Y2Cu5Zn5 (Pmmm) by r²SCAN => plasma frequency ωp 5.24 eV, root mean square (RMS) electron velocity on the Fermi surface 5.76 ×10⁵ m/s, electrical resistivity times electron MFP 11.1 ×10⁻¹⁶ Ω m², minimum plasma frequency 4.41 eV, maximum plasma energy ħω_p 6.57 eV, product of resistivity and electron mean free path along the most favourable axis 7.55 ×10⁻¹⁶ Ω m²
yttrium dodecaboride (#225) by r²SCAN => plasma frequency ωp 5.32 eV, root mean square (RMS) electron velocity on the Fermi surface 10.7 ×10⁵ m/s, electrical resistivity times electron MFP 18.6 ×10⁻¹⁶ Ω m²
Ti4SiP (#124) by r²SCAN => plasma frequency ωp 3.09 eV, root mean square (RMS) electron velocity on the Fermi surface 3.38 ×10⁵ m/s, electrical resistivity times electron MFP 18.5 ×10⁻¹⁶ Ω m², minimum plasma frequency 2.11 eV, maximum plasma energy ħω_p 4.45 eV, product of resistivity and electron mean free path along the most favourable axis 9.92 ×10⁻¹⁶ Ω m²
Hf4RhGa3 (#25) by r²SCAN => plasma frequency ωp 3.45 eV, root mean square (RMS) electron velocity on the Fermi surface 4.06 ×10⁵ m/s, electrical resistivity times electron MFP 17.5 ×10⁻¹⁶ Ω m², minimum plasma frequency 2.14 eV, maximum plasma energy ħω_p 4.11 eV, product of resistivity and electron mean free path along the most favourable axis 12.8 ×10⁻¹⁶ Ω m²